First-principles data

According to r2SCAN, La2PtAl [Amm2, No. 38] has a net spin magnetic moment including spin–orbit interaction of 0.43 μB per formula unit.
According to r²SCAN+rVV10, Sr6ZnBi2 [P-62m] has a net spin magnetic moment including spin–orbit interaction of 0.35 μB per formula unit.